| Crystal | Space group | System | Theory | Remark | Result |
|---|---|---|---|---|---|
| MgNi3F8 | R-3m | - | r²SCAN+U+rVV10 | - | average frequency weighted by the Mg partial VDOS 330 cm-1; average frequency weighted by the Ni partial VDOS 232 cm-1; average frequency weighted by the F partial VDOS 330 cm-1 |
| Li3Y2ScS6 | C2/m | - | r²SCAN shifted to the HSE06 gap | - | n(589 nm, E ⊥ ab) 2.39; RI at 589 nm (along a) 2.52; RI at 589 nm (along b) 2.52 |
| ZnInAlTe4 | I-4 | (100) surface | DFT (r2SCAN) | - | surface energy 0.39 J m-2 |
| CuCd2InS4 | I-42m | (100) surface, 14.1 Å film | DFT (r2SCAN) | - | surface energy 1.01 J m-2 |
| Ba4Fe3Se10 | P2_1/c | - | r²SCAN+rVV10 | - | elastic tensor component C11 58.4 GPa; elastic tensor component C12 36.0 GPa; elastic tensor component C13 25.7 GPa; elastic tensor component C22 58.8 GPa; elastic tensor component C23 25.3 GPa; elastic tensor component C33 76.8 GPa |
| Pb4CdSTe4 | R-3m | - | PET-OMAD-S (machine-learned potential) | - | min. optical phonon freq. at Γ (imag. as negative) 30.69 cm-1 |
| GdCu5Al7 | Imm2 | - | DFT (r2SCAN) | - | mean formation energy of a set of vacancies 1.05 eV |
| RbBeCl3 | Cmc21 | +2.4% uniaxial strain along [001] | DFT (r2SCAN) | - | mean atomic volume 27.3 Å³/atom |
| SrPdBi | P-6m2 | - | r²SCAN+rVV10 | - | DOS(E_F) 0.45 per eV per atom |
| 4H-GaSe | - | - | r²SCAN+rVV10 | - | mean Ga on-site force constant 154 N/m; mean Se on-site force constant 132 N/m |
| CuOsBr6 | C2/m | - | r²SCAN+rVV10 | - | hull distance 17 meV per atom; atomisation energy per atom 2.98 eV atom⁻¹; D_calc 5.66 g cm⁻³; energy of formation including the spin-orbit interaction -0.282 eV atom⁻¹ |
| ScMg2Au3 | P-3m1 | - | DFT (r2SCAN) | - | optical reflectivity R at 450 nm 57 %; optical reflectivity R at 550 nm 64 %; optical reflectivity R at 633 nm 72 %; optical reflectivity R at 650 nm 74 % |
| PtSeO3 | P2_1/m | - | r²SCAN+rVV10 | - | number of electrons in occupied 5d states per Pt atom 8.3; normalized first moment of the occupied Pt 5d projected density of states about the VBM -1.83 eV; number of electrons in occupied 4p states per Se atom 2.1; normalized first moment of the occupied Se 4p projected density of states about the VBM -6.13 eV; number of electrons in occupied 2p states per O atom 4.7; normalized first moment of the occupied O 2p projected density of states about the VBM -4.74 eV |
| YCrAl5 | P4/mmm | - | DFT (r2SCAN) | - | average atomic basin volume of yttrium from Bader analysis 15.5 Å3; average atomic basin volume of chromium from Bader analysis 20.1 Å3; average atomic basin volume of aluminum from Bader analysis 18.9 Å3 |
| BaAg2SnSe2S2 | C2 | - | r²SCAN+SOC | The undoped crystal's own electrons and holes change the coefficient by 10 μV/K or more up to 10¹⁸ per cm³ at 900 K, and the second set's often at heavier doping and lower temperature too. Those values hang on the gap, and on giving electrons and holes the same relaxation time. r2SCAN usually makes a gap too narrow. HSE06 gives these bands a gap of 1.14 eV | electrical conductivity divided by relaxation time (undoped, third-best conducting axis, 300 K) 3.4e-06 ×10¹⁸ per Ω m s; electrical conductivity divided by relaxation time (undoped, third-best conducting axis, 600 K) 0.0038 ×10¹⁸ per Ω m s; electrical conductivity divided by relaxation time (undoped, third-best conducting axis, 900 K) 0.050 ×10¹⁸ per Ω m s |
| HfSi3CGe3 | R3m | - | MS2 | doubtful: it includes the strain energy of another functional's geometry | E_form 0.08 eV atom⁻¹ |
| Hf4C2As | Cmcm | - | DFT (r2SCAN) | - | ħω_p 3.03 eV; v_F,rms 4.63 ×10⁵ m/s; product of resistivity and mean free path 26.1 ×10⁻¹⁶ Ω m²; minimum plasma frequency 2.23 eV; maximum plasma frequency 3.70 eV; ρ_0λ along the best axis 18.1 ×10⁻¹⁶ Ω m² |
| KTlCoI4 | P2_1/m | - | r²SCAN+U+rVV10 | - | principal EFG component V_zz at the Co site 1.15 ×10²¹ V/m²; Co-site field-gradient asymmetry parameter 0.35; magnitude of e²qQ/h at the Co site 11.7 MHz; highest Co NQR frequency 2.47 MHz |
| CsHg2Br5 | P2_1/m | - | r²SCAN+rVV10 | - | phonon cut-off frequency ν_max 256 cm-1; maximum longitudinal phonon frequency at the Gamma point 254 cm-1; ⟨ω_ph⟩ 81 cm-1; Debye temp. (from avg. phonon frequency) 156 K; max. phononic bandgap width 27 cm-1; zero-point vibrational energy 15.1 meV per atom |
| Y4NiAl12 | Im-3m | - | DFT (r2SCAN) | - | modulus of elasticity in shear 71.5 GPa; Young's modulus E 169 GPa; Poisson ratio 0.18; D_calc 3.91 g cm⁻³; hydrostatic bulk modulus 87.3 GPa; universal anisotropy 0.00 |
| 4H-SiC | - | pair made of Ti replacing Si and P replacing Si (Ti_Si–P_Si) | hybrid DFT (HSE06) | shallow levels aren't counted | highest stable q 1 e; lowest stable charge state q_min 0 e |
| Sc3Ni7Ga2 | R-3m | - | DFT (r2SCAN) | - | unscreened free-carrier plasma energy ħω_p 3.37 eV; minimum unscreened plasma energy over polarizations 2.65 eV; position of the lowest plasmon resonance 13.49 eV; plasmonic quality factor −ε_1/ε_2 at 633 nm 0.45; solar absorptance at zero transmittance 37 %; visible light transmission (VLT) through a 10 nm film 27 % |
| CaScNi2As2 | P6_3/mmc | - | DFT (r2SCAN) | - | absorptive part ε_2 of the interband dielectric function averaged from 800 to 2500 nm 8.2 |
| YAlN2 | C2/m | - | DFT (PBEsol) | - | shear sound speed (polycrystalline) 3.714 km s⁻¹; elastic Debye temperature θ_D 515.5 K |
| Zr2Ti4In3 | C2/m | - | DFT (r2SCAN) | - | magnetic moment 0.00 μB per atom |
| CaCl2 | - | (101) film, about 14 Å thick, with I for the outermost Cl | TM | - | ionization potential (IP) 6.50 eV |
| Cu3V(PO4)4 | Pm | - | DFT (r2SCAN) | - | DOS(E_F) 0.069 per eV per atom |
| Sr2FePtO6 | C2/m | - | r²SCAN+U | - | N(E_F) including spin-orbit coupling 0.43 per eV per atom |
| Sr3Lu4O9 | R32 | - | DFT (r2SCAN) | - | electron DOS effective mass 0.48 m0; conduction band effective density of states N_c at 300 K 8.4e+18 cm^-3; gap to the next-higher conduction band 1.62 eV; hole mass 2.6 m0; hole density-of-states effective mass 2.9 m0; N_v at 300 K 1.2e+20 cm^-3 |
| amorphous In0.1429Ga0.1429Zn0.1429O0.5714 | - | Ag substitutional on In, arithmetic mean over sites | hybrid DFT (HSE06) | this method missed its lab check; a learned potential made the glass | E_vert(+1→0) referenced to the valence band maximum 1.65 eV; +1 → 0 charge transition level below the conduction band bottom, atoms fixed in the relaxed structure of charge state +1 1.00 eV; E_vert(-1→0) referenced to the valence band maximum 0.37 eV; -1 → 0 charge transition level below the conduction band bottom, atoms fixed in the relaxed structure of charge state -1 2.32 eV; E_vert(-2→-1) referenced to the valence band maximum 0.83 eV; -2 → -1 charge transition level below the conduction band bottom, atoms fixed in the relaxed structure of charge state -2 1.86 eV |
| KYGeS4 | P2_1 | - | DFT (r2SCAN) | - | lattice thermal conductivity along the most conductive direction at 300 K (BTE, r2SCAN) 1.33 W m⁻¹ K⁻¹ |
| Li8InGa7Te16 | P-4 | gap: HSE06 | r²SCAN+rVV10 with the gap of HSE06, with independent particles | - | thickness for OD 3 at 193 nm 48 nm; 193 nm refractive index (RI) of the film 2.05; film k at 193 nm 2.20 |